At the PET-OMAD-S (machine-learned potential) level, the Au5Ta (010) surface (Amm2) (t_film = 8.4 Å) (remark: doubtful: the cells may differ in a second way, such as a distortion that only some of them made, so their differences needn't come from the stated change) shows a surface energy per unit area of 1.3 J/m2.